First-principles data

Sc2AuZn [P4/mmm] was studied in r²SCAN, where its absorption of a small sphere in water (400 to 700 nm) equals 21 μm²/μm³ and its absorption of a small sphere in water (700 to 1350 nm) equals 8.7 μm²/μm³.
tetragonal YPt7P2 [I4/mmm, tetragonal] was studied in r²SCAN, where its absorption of a small sphere in water (400 to 700 nm) equals 12 μm²/μm³ and its absorption of a small sphere in water (700 to 1350 nm) equals 4.5 μm²/μm³.